First-principles data

| Crystal | Symmetry | Method | Result | measured |
|---|---|---|---|---|
| Ca | P63/mmc | PBEsol with the coupling to phonons | linear specific heat coefficient 4.57 mJ/(mol K²) | Ca (Fm-3m): Sommerfeld coefficient 2.72 mJ/(mol K²) (low-temperature specific heat) |
| D022 TaAl3 | - | DFT-PBEsol | average linear CTE at 300 K 8.781 ppm/°C; mean Gruneisen parameter ⟨γ⟩ (300 K) 1.563; isobaric heat capacity at 300 K 89.28 J/(mol K); S at 298.15 K 96.16 J/(mol K) | linear thermal expansion coefficient 11.7 10⁻⁶/K |
| ordered Al0.5Ga0.5Sb | P-4m2 | PET-OMAD-S (machine-learned potential) | average linear CTE at 300 K 5.428 ppm/°C; mean Gruneisen parameter ⟨γ⟩ (300 K) 0.594; isobaric heat capacity at 300 K 46.72 J/(mol K); S at 298.15 K 71.82 J/(mol K) | - |
| K2Pb2S3 | I213 | r²SCAN, harmonic, at constant volume | harmonic phonon specific heat C_ph at 298 K using the r2SCAN functional 168.0 J/(mol K) | - |